crystal & symmetry & system & method & remark & result \\
\hline
Sr4Ir2CoPt & Pm & - & TM & - & density of states within about 0.4 eV of the Fermi energy 0.736 states/eV per atom; spin polarization near the Fermi level -28.06 %; maximum local spin moment 1.422 μB \\
ordered TaSnS$_{3.5}$Se$_{0.5}$ & P3m1, #156 & +0.75% uniaxial strain along [11-20] & MVS & - & density of states within about 0.4 eV of the Fermi energy 0.284 states/eV per atom \\
VWTa$_2$S$_8$ & Imm2 & at 0.5 GPa & r2SCAN+rVV10 & - & density of states within about 0.4 eV of the Fermi energy 0.514 states/eV per atom \\
SnGe$_{4}$Se$_{6}$ & C2/m, #12 & - & PBEsol & - & density of states within about 0.4 eV of the Fermi energy 0.351 states/eV per atom; isotropic shear modulus μ (Hill approximation) 25.81 GPa; VRH Young's modulus 64.87 GPa; highest Γ-point phonon frequency of the simulation cell 198.7 1/cm; enthalpy of mixing ΔH$_{mix}$ from the C2/m end members Sn$_{5}$Se$_{6}$ and Ge$_{5}$Se$_{6}$ -3.304 meV atom⁻¹; Hill-averaged Poisson ratio 0.257 \\
WTi$_{2}$Si$_{2}$C$_{5}$ & R3m, #160 & neutral W antisite on the Si site (WSi) (site 1 of 2), 40-atom cell & r2SCAN & doubtful: the average over energy may be far from the value at the Fermi level itself, and can even change the other way & density of states within about 0.4 eV of the Fermi energy 0.301 states/eV per atom \\
Au$_{2}$In$_{3}$Sn & P$\bar{4}$m2, #115 & neutral In antisite on the Au site (InAu), 24-atom cell & HSE06 & - & density of states within about 0.4 eV of the Fermi energy 0.305 states/eV per atom \\
Zr$_{2}$PtGa$_{3}$ & P6$_{3}$/mmc, #194 & neutral Zr antisite on the Pt site (ZrPt), 36-atom cell & HSE06 & - & density of states within about 0.4 eV of the Fermi energy 0.587 states/eV per atom \\
CoNi2Sn4 & R-3m & Al substituting for Ni, 25% Al & mTASK & - & density of states within about 0.4 eV of the Fermi energy 0.473 states/eV per atom \\
MgScAu & P$\bar{6}$2m, #189 & Zn substituting for Au (ZnAu) (next to 3 Mg and 6 Sc), 1 in 9 & HISS & - & density of states within about 0.4 eV of the Fermi energy 0.608 states/eV per atom \\
CaMgAg$_{2}$Zn & F222, #22 & - & HSE06 & - & density of states within about 0.4 eV of the Fermi energy 0.398 states/eV per atom; highest Γ-point phonon frequency of the simulation cell 225.4 1/cm \\
Pd$_{3}$Nb$_{6}$S$_{16}$Br$_{2}$ & Cm, #8 & close pair & optB88-vdW & - & density of states within about 0.4 eV of the Fermi energy 0.227 states/eV per atom \\
MnAl6 & Cmcm & Re substituting for Mn, 1 in 4 & PBEsol & - & density of states within about 0.4 eV of the Fermi energy 0.320 states/eV per atom \\
ZrTeSe & P1, #1 & P1 order with 67% unlike pairs & r2SCAN & - & density of states within about 0.4 eV of the Fermi energy 0.292 states/eV per atom \\
MgMoSe4 & C2/c & +3% biaxial strain in the (010) plane, other dimensions held & LDA & - & density of states within about 0.4 eV of the Fermi energy 0.318 states/eV per atom; strain energy 11.58 meV atom⁻¹; mean in-plane stress σ$_{∥}$ (positive = tensile) 2.540 GPa \\
Y$_{3}$Sc$_{3}$AsSe$_{5}$ & Cm, #8 & on the lattice of Y3Sc3AsS5 & v2-sregTM & - & density of states within about 0.4 eV of the Fermi energy 0.436 states/eV per atom \\
ZnSbP & R3m, #160 & - & HSE06 & - & density of states within about 0.4 eV of the Fermi energy 0.264 states/eV per atom \\
TaWMo$_{2}$Se$_{8}$ & Imm2, #44 & - & rVV10 & - & density of states within about 0.4 eV of the Fermi energy 0.307 states/eV per atom \\
La4RuSn & C2/c & Sr substituting for La (next to 8 La, 2 Ru and 2 Sn), 1 in 16 & r2SCAN & doubtful: the cells may differ in a second way, such as a distortion that only some of them made, so their differences needn't come from the stated change & density of states within about 0.4 eV of the Fermi energy 0.865 states/eV per atom \\
MnCoRu$_{4}$Sb$_{2}$ & P4/mmm, #123 & 1 + 1 superlattice & AM05 & - & density of states within about 0.4 eV of the Fermi energy 1.100 states/eV per atom; spin polarization near the Fermi level -12.84 %; maximum local spin moment 3.416 μB \\
Co4Au5 & I4/mmm & spins alternating (001) planes & PBEsol & - & density of states within about 0.4 eV of the Fermi energy 1.394 states/eV per atom; maximum local spin moment 1.666 μB; E − E(FM start) 193.1 meV per Co atom \\
Pt2AgS4 & I41/amd & - & r2SCAN & - & density of states within about 0.4 eV of the Fermi energy 0.532 states/eV per atom \\
Y$_{2}$CuAgC & P4/mmm, #123 & - & rSCAN & - & density of states within about 0.4 eV of the Fermi energy 0.638 states/eV per atom \\
Sc$_{5}$As$_{4}$Se & C2/m, #12 & - & HSE06 & - & density of states within about 0.4 eV of the Fermi energy 0.177 states/eV per atom \\
V$_{11}$Co & Immm, #71 & +2.4% uniaxial strain along [001] & HISS & - & density of states within about 0.4 eV of the Fermi energy 0.944 states/eV per atom \\